zinc selenide (ZnSe) (R3m, #160) by Stillinger-Weber (force field) -> lowest q = 0 optical phonon frequency ν_opt (minus sign if imaginary) 52.11 cm^-1
In2S3 (R-3c), -3% biaxial strain in the (11-20) plane by PBEsol+D3 -> lowest q = 0 optical phonon frequency ν_opt (minus sign if imaginary) 57.61 cm^-1
RhAl₃S₆ (R-3, #148), +1.6% axial strain in the [0001] direction by r²SCAN -> lowest q = 0 optical phonon frequency ν_opt (minus sign if imaginary) 154.8 cm^-1, mean electronic dielectric constant ε_∞ 9.621, long-wavelength refractive index n_∞ averaged over polarisation directions 3.102
Pd₂Cu (I4/mmm, #139) by GGA-PBEsol -> lowest q = 0 optical phonon frequency ν_opt (minus sign if imaginary) 129.3 cm^-1, basal-plane resistivity due to electron-phonon scattering at room temperature 5.819 micro-ohm cm, ρ_c (phonon-limited, 300 K) 6.673 micro-ohm cm, λ 0.200, average distance an electron travels between collisions at room temperature 17.14 nm
TiPt₃Al₅ (Imm2, #44) by PET-OMAD-S (machine-learned potential) -> lowest q = 0 optical phonon frequency ν_opt (minus sign if imaginary) 79.66 cm^-1
Ga₃AlBP₅ (R3m, #160) by PET-MAD-S 1.6 (machine-learned potential) -> lowest q = 0 optical phonon frequency ν_opt (minus sign if imaginary) 64.72 cm^-1
Sb₂Se₂Te (R-3m, #166), -3% axial strain in the [11-20] direction by r2SCAN+D3(BJ) -> lowest q = 0 optical phonon frequency ν_opt (minus sign if imaginary) 42.43 cm^-1
PdNiSi₂ (Cm, #8) by MACE-MPA-0 (machine-learned potential) -> lowest q = 0 optical phonon frequency ν_opt (minus sign if imaginary) 118.2 cm^-1
Au3Cu (Pm-3m), +3.6% shear strain between [110] and [001] by r²SCAN -> lowest q = 0 optical phonon frequency ν_opt (minus sign if imaginary) 73.69 cm^-1
Ga₃AlPAs₃ (Pmm2, #25) by GGA-PBEsol -> lowest q = 0 optical phonon frequency ν_opt (minus sign if imaginary) 66.93 cm^-1
AuZn₄ (I4/mmm, #139) by r²SCAN -> lowest q = 0 optical phonon frequency ν_opt (minus sign if imaginary) 70.62 cm^-1
ordered Ba₀.₅Ca₀.₅F (R-3m, #166) by r²SCAN -> lowest q = 0 optical phonon frequency ν_opt (minus sign if imaginary) 109.1 cm^-1
Cs₂AgRhCl₆ (Fm-3m, #225) by PET-OMat-S (machine-learned potential) -> lowest q = 0 optical phonon frequency ν_opt (minus sign if imaginary) 44.77 cm^-1
Pb₂Ge₃C (Cm, #8) by GGA-PBEsol -> lowest q = 0 optical phonon frequency ν_opt (minus sign if imaginary) 38.10 cm^-1
Ga2B3As3Sb2 (Imm2) by GGA-PBEsol -> lowest q = 0 optical phonon frequency ν_opt (minus sign if imaginary) 52.13 cm^-1
Fe₄Ag₅ (I4/mmm, #139), lattice fixed to that of Fe₄Pt₅ by GGA-PBEsol -> lowest q = 0 optical phonon frequency ν_opt (minus sign if imaginary) 85.72 cm^-1
ordered MoAs₀.₅P₀.₅ (Imm2, #44) by GGA-PBEsol -> lowest q = 0 optical phonon frequency ν_opt (minus sign if imaginary) 132.4 cm^-1, λ 0.477, average distance an electron travels between collisions at room temperature 4.067 nm
Ni₅Al₃ (Cmmm, #65), biaxial ε_∥ = +1%, (010) plane by EAM (force field) -> lowest q = 0 optical phonon frequency ν_opt (minus sign if imaginary) 103.9 cm^-1
V₅WC₃ (P3m1, #156) by MACE-MPA-0 (machine-learned potential) -> lowest q = 0 optical phonon frequency ν_opt (minus sign if imaginary) 50.04 cm^-1
In2NP (P3m1), at 0.5 GPa by r²SCAN -> lowest q = 0 optical phonon frequency ν_opt (minus sign if imaginary) 32.10 cm^-1
Cd₂Ag₃ (Immm, #71) by SevenNet-l3i5 (machine-learned potential) -> lowest q = 0 optical phonon frequency ν_opt (minus sign if imaginary) 46.83 cm^-1
Rb₂AgNbO₄ (I-42m, #121), lattice fixed to that of Rb₂KNbO₄ by SevenNet-l3i5+D3(BJ) (machine-learned potential) -> lowest q = 0 optical phonon frequency ν_opt (minus sign if imaginary) -97.83 cm^-1
Rh₃Ir (Pm-3m, #221) by GAM -> lowest q = 0 optical phonon frequency ν_opt (minus sign if imaginary) 170.0 cm^-1
Al2Se3 (R-3c), on the lattice of Cr2Se3 by GGA-PBEsol -> lowest q = 0 optical phonon frequency ν_opt (minus sign if imaginary) 112.1 cm^-1
ScCo2Ag (P4/mmm) by MACE-MPA-0 (machine-learned potential) -> lowest q = 0 optical phonon frequency ν_opt (minus sign if imaginary) 88.73 cm^-1
AuSnSb (P3m1, #156), at 6 gigapascals by r²SCAN -> lowest q = 0 optical phonon frequency ν_opt (minus sign if imaginary) 106.9 cm^-1
Ca2BiBr (R-3m), -1% uniaxial strain along [0001] by LDA -> lowest q = 0 optical phonon frequency ν_opt (minus sign if imaginary) 54.15 cm^-1
MgYFe₄ (F-43m, #216) by GGA-PBEsol -> lowest q = 0 optical phonon frequency ν_opt (minus sign if imaginary) 165.9 cm^-1
InZn₃GaSe₆ (R3m, #160) by rVV10 -> lowest q = 0 optical phonon frequency ν_opt (minus sign if imaginary) 22.32 cm^-1
AuSnBi (F-43m) by r²SCAN -> lowest q = 0 optical phonon frequency ν_opt (minus sign if imaginary) 75.39 cm^-1
Cs₂Cd₂SSe₂ (C2/m, #12), +2% (100) biaxial strain, out-of-plane dimension fixed by GGA-PBEsol -> lowest q = 0 optical phonon frequency ν_opt (minus sign if imaginary) 23.23 cm^-1
Zn₂Si (Fm-3m, #225) by HISS -> lowest q = 0 optical phonon frequency ν_opt (minus sign if imaginary) 141.2 cm^-1